{"compound": "Ce7Cu2O16", "space_group": "Fddd", "method": "r2SCAN+U", "D_calc [g/cm³]": 6.94, "energy above the convex hull of competing phases [meV per atom]": 52}
{"compound": "CaCo3O13P3", "space_group": "P21/m", "method": "r2SCAN+U", "D_calc [g/cm³]": 3.69, "energy above the convex hull of competing phases [meV per atom]": 36}
{"compound": "CuSrTi", "space_group": "I4/mmm", "method": "r2SCAN", "D_calc [g/cm³]": 3.90, "cohesive energy (E_coh) [eV per atom]": 3.55, "total DOS at the Fermi energy [per eV per atom]": 0.53}
{"compound": "Ni2O(SO4)2·9H2O", "space_group": "P1", "method": "r2SCAN+rVV10", "D_calc [g/cm³]": 2.41, "energy above the convex hull of competing phases [meV per atom]": 49}